crystal  symmetry  method  compression modulus [GPa]
C₁₅H₂₄Cl₂FeN₂₄O₈  R3  r2SCAN+rVV10  15
TiTaW₂  F4̄3m  EAM (force field)  204
Y₄BiAs₂Te  P2/m  r2SCAN+rVV10  74
Ti₂NbO₆  P4₂/mnm  r2SCAN+rVV10  233